Calculated properties

r2SCAN+rVV10 predicts that rhombohedral Ce3CaRb4S8 [R-3m, no. 166] has a mean atomic volume of 29 Å3/atom.
r²SCAN predicts that orthorhombic B4As3P [Pmc2_1, no. 26] has a calculated density of 4.72 g/cm^3, an energy above the convex hull of competing phases of 31 meV/atom and an E_coh of 4.77 eV atom⁻¹.
r²SCAN predicts that a dilute Co impurity in orthorhombic V3CaSb4 [Fmmm, no. 69] (remark: it replaces V) has a heat of solution ΔH_sol at the solubility limit of 0.56 eV, a volume difference relative to the pure host of -2.2 Å³ per solute atom and a solute magnetic moment of 1.6 μ_B.
LDA predicts that orthorhombic SnGaPtBaGe [Aem2, no. 39] (1 + 1 superlattice) has an electronic DOS in a window of about ±0.4 eV centered on the Fermi energy of 0.365 states/eV per atom.
r²SCAN gives monoclinic In2Au2Ag7 [C2/m, no. 12] a bare intraband plasma frequency ħω_p of 6.60 eV, a lowest principal unscreened plasma frequency of 6.40 eV, a −ε_1/ε_2 at 633 nm of 2.4, a solar absorptance α_s (opaque) of 18 %, a daylight transmission at 10 nm thickness of 37 % and a width of the hyperbolic frequency range of 0.00 eV.
r²SCAN gives orthorhombic AlIr2Hf2 [Immm, no. 71] a mean atomic volume of 18 Å3/atom.
r2SCAN+U gives orthorhombic CaV2O10P2 [Fdd2, no. 43] a formation enthalpy of -2.7 eV atom⁻¹.
r²SCAN predicts that the (100) surface of Li2NH [Pnma] has a γ_surf of 0.4 J/m².
r²SCAN predicts that tetragonal IrCoTi2 [P4/mmm, no. 123] has a d ln μ/d ln V of the magnetic moment μ of 1.36 and a bulk modulus −V(∂P/∂V) of 203 GPa.
r2SCAN+rVV10 predicts that monoclinic Tl3Li2NaBr6 [C2/m, no. 12] has a mean atomic volume of 28 Å3/atom.
r2SCAN+U predicts that SrFeRuO6 [P312] (at 300 K) has a phononic part of the thermal conductivity for heat flow along the crystallographic a axis of 8.9 W m-1 K-1, a phonon thermal conductivity along b of 8.9 W m-1 K-1 and a phonon thermal conductivity parallel to c of 4.3 W m-1 K-1.
r2SCAN+rVV10 with HSE06 band edges gives F-43m BN(100) on Pnma CsPbBr3(010) a ΔE_v (film relative to the substrate) of -0.621 eV and a ΔE_c (film relative to the substrate) of 3.50 eV.
r2SCAN+rVV10 predicts that monoclinic Bi2Ba4S [C2/m, no. 12] has a mean atomic volume of 40 Å3/atom.
r2SCAN+rVV10 gives hexagonal YRbTe2 [P6_3/mmc, no. 194] an average on-site force constant of Rb of 31 N/m, an average on-site force constant of Y of 96 N/m and an average on-site force constant of Te of 75 N/m.
r²SCAN gives tetragonal ScMgSi2 [P4/mmm, no. 123] (on the lattice of MgScGe2) an electronic DOS in a window of about ±0.2 eV centered on the Fermi energy of 0.477 states/eV per atom, a Drude ħω_p (rms average over x, y and z) of 6.856 eV, a basal-plane Drude plasma energy ħω_p of 7.381 eV, a c-axis Drude plasma frequency of 5.660 eV, a direction-averaged ρλ of 9.134 10⁻¹⁶ Ω m² and a (ρλ)_ab of 8.016 10⁻¹⁶ Ω m².
MACE-MPA-0 (machine-learned potential) gives tetragonal AgCuB2S4 [I-4, no. 82] a formation enthalpy of -0.3 eV atom⁻¹.
HSE gives tetragonal BaLi2GeO4 [I-42m, no. 121] a total magnetic moment per atom of 0.0 μ_B/atom.
r2SCAN with HSE06 band edges gives an oxygen monovacancy in orthorhombic GaZn2O2N [Cmc2_1, no. 36] (in equilibrium with the phases into which the crystal would decompose) (remark: further charges may be stable) a defect formation energy at the valence band maximum (q = +2) of -1.59 eV, a defect formation energy at the valence band maximum (q = +1) of -0.08 eV and a defect formation energy at the valence band maximum (q = 0) of 1.22 eV.
HSE06 with spin–orbit coupling predicts that mobile holes (h⁺) in monoclinic USb2O6 [C2/m, no. 12] has a S at carrier concentration 1e+18 cm⁻³ and T = 600 K of 576 uV/K, a S at carrier concentration 1e+19 cm⁻³ and T = 600 K of 379 uV/K, a S at carrier concentration 1e+20 cm⁻³ and T = 600 K of 192 uV/K and a S at carrier concentration 1e+21 cm⁻³ and T = 600 K of 60 uV/K.
HSE predicts that TaPd2 [Immm] (-2.25% uniaxial strain along [001]) has a calculated VBM–CBM gap of 0.0 eV.
TM gives ZrRu4Al3 [P4/mmm] a formation enthalpy of -0.7 eV atom⁻¹.
PBEsol+SOC predicts that rhombohedral NiBaTe2O8 [R-3, no. 148] has a total magnetic moment per atom of 0.2 μ_B/atom.
r2SCAN with HSE06 band edges gives Al vacancy in LiAlGe [F-43m] (remark: further charges may be stable) a number of unpaired electrons in the -1 charge state of 2 and a number of unpaired electrons in the -2 charge state of 1.
r²SCAN predicts that orthorhombic Fe4Zr3Ge4 [Immm, no. 71] has a Bader partial charge averaged over Zr sites of 1.52 e, a Bader partial charge averaged over Fe sites of -0.09 e and a Bader partial charge averaged over Ge sites of -1.06 e.
r²SCAN predicts that tetragonal ZnFeY2C [P4/mmm, no. 123] has a mean atomic volume of 18 Å3/atom.
HSE06 with spin–orbit coupling predicts that electrons in the conduction band of monoclinic Sn9TiO20 [C2/m, no. 12] has a peak relaxation-time-normalized power factor at room temperature of 2.2 ×10¹⁰ W/(m K² s), a peak relaxation-time-normalized power factor at 600 K of 6.7 ×10¹⁰ W/(m K² s) and a peak relaxation-time-normalized power factor at 900 K of 12 ×10¹⁰ W/(m K² s).
r2SCAN+rVV10 gives InGaSb2(100) [zincblende (110)] covered by RuB2(110) (remark: this method failed a lab check: work of separation) an ideal work of separation of 1.52 J/m².
r²SCAN gives cubic CaTeF6 [Fm-3m, no. 225] an electron occupation of the 5s subshell per tellurium atom of 1.8, a tellurium 5s band centre (filled states only, valence band top at zero) of -7.59 eV, an electron occupation of the 5p subshell per tellurium atom of 1.3, a tellurium 5p band centre (filled states only, valence band top at zero) of -6.04 eV, an electron occupation of the 2p subshell per fluorine atom of 5.7 and a fluorine 2p band centre (filled states only, valence band top at zero) of -3.65 eV.
HSE predicts that Y on Zr's site next to interstitial H in HfZrO4 [Pc] (an ordered alloy) has a μ_spin(q = +1) of 1 μ_B, a μ_spin(q = 0) of 0 μ_B and a μ_spin(q = -2) of 0 μ_B.
r²SCAN gives pyrochlore neodymium tin oxide an electron occupation of the 5d subshell per neodymium atom of 1.2, a neodymium 5d band centre (filled states only, valence band top at zero) of -2.26 eV, an electron occupation of the 5s subshell per tin atom of 0.7, a tin 5s band centre (filled states only, valence band top at zero) of -5.98 eV, an electron occupation of the 5p subshell per tin atom of 0.9 and a tin 5p band centre (filled states only, valence band top at zero) of -3.36 eV.
PET-OMAD-S (machine-learned potential) gives trigonal LaCu2NaSb2 [P-3m1, no. 164] a bulk modulus B_0 of 39 GPa.
r²SCAN predicts that orthorhombic Bi2AgPd8 [Immm, no. 71] has a real permittivity ε′ at 633 nm of -11 and an imaginary relative permittivity (2nk) at 633 nm of 20.